compound, symmetry, system, theory, remark, result, experiment
(110)-oriented cubic ZnFe2W surface, #225, -, r²SCAN, -, vacuum work function 4.89 eV, -
orthorhombic Bi2Se3, #62, shear strain of +1.5% between the [010] and [001] directions, r²SCAN, -, electron band mass 0.30 m0, "unstrained Bi2Se3 (R-3m): electron mass 0.16 m_e (density-of-states, from transport, extrapolated to band edge)"
V2RhPd6, C2/m, -, r²SCAN, -, E_f -0.24 eV atom⁻¹, -
tetragonal Ga2MgTe4, #82, -, r²SCAN+rVV10 and r²SCAN, -, electron polaron coupling constant α 0.460; stabilisation energy of the electron polaron 12 meV; e⁻ polaron eff. mass 0.42 m0; Fröhlich α (holes) 0.693; polaron binding energy Ep (holes) 18 meV, -
tetragonal Ni2B, #140, at p = 3 GPa, PET-MAD-S 1.6 (machine-learned potential), -, lowest zone-center optical phonon frequency (negative if imaginary) 135.0 cm⁻¹, -
Be2HgZnSe4, Cm, -, r²SCAN, -, unit cell dimension a 13.15 Å; b lattice parameter 3.892 Å; c-axis length 6.785 Å; theoretical density 5.821 g/cm³; mean nearest-neighbor separation 2.311 Å; cell angle beta (conventional cell) 99.72 deg, -
tetragonal ScCaSb, #139, -, r²SCAN+rVV10, -, B0 54 GPa, -
manganese arsenide (10-10) (P63/mmc)/zinc selenide (100) (F-43m), -, -, r²SCAN+rVV10 with HSE06 band edges, this method failed a lab check: a barrier's change between two metals on one substrate, φBn 1.44 eV; φBp 0.902 eV, -
CaLaBiFeO6, Pc, at 300 K, r²SCAN+U, -, frequency ω at which the normalized cumulative κL reaches 50% 45 cm⁻¹; frequency ω at which the normalized cumulative κL reaches 90% 247 cm⁻¹, -
orthorhombic GaLiAs4, #22, -, "r²SCAN+rVV10 with independent particles and G0W0's gap, at long wavelengths", -, static birefringence Δn (IPA) 0.528; static refractive index in the independent-particle approximation 3.36, -
LiAgV2O4F4, P2/c, -, r²SCAN, -, energy above hull (E_hull) 0.0 meV/atom; energy of cohesion 4.95 eV atom⁻¹; theoretical density 4.33 g/cm³, -
tetragonal Ir5NiMg2B2, #127, -, r²SCAN, -, N_3d(EF) of Ni in states/(eV·Ni atom) 0.80; N_5d(EF) of Ir in states/(eV·Ir atom) 0.40; N_2p(EF) of B in states/(eV·B atom) 0.16, -
β-Ga2O3, #12, complex of substitutional Hf on the Ga site and substitutional N on the O site (Hf(Ga)–N(O)), r²SCAN, -, "binding energy of the complex ((Hf(Ga)-N(O)) (q = +3) from Hf(Ga) (q = +1) + N(O) (q = +2), positive if bound) -0.90 eV; binding energy of the complex ((Hf(Ga)-N(O)) (q = +2) from Hf(Ga) (q = +1) + N(O) (q = +1), positive if bound) -0.61 eV; binding energy of the complex ((Hf(Ga)-N(O)) (q = +1) from Hf(Ga) (q = +1) + N(O) (q = 0), positive if bound) -0.35 eV; binding energy of the complex ((Hf(Ga)-N(O)) (q = 0) from Hf(Ga) (q = +1) + N(O) (q = -1), positive if bound) 0.42 eV", -
R-3m PdCoO2(01-12) on P21/m TaSe3(001), -, -, r²SCAN+rVV10, -, W_sep 0.67 J/m²; shortest nearest-neighbor distance across the interface 2.47 Å; contact potential difference -0.58 eV, -
triclinic AlPOSe3, #1, -, mBEEF, -, cell volume per atom 25.1 Å³/atom, -
tetragonal PdIrTa2, #123, -, r²SCAN, -, reflectance (λ = 450 nm) 54 %; reflectance (λ = 550 nm) 57 %; reflectance (λ = 633 nm) 58 %; reflectance (λ = 650 nm) 59 %, -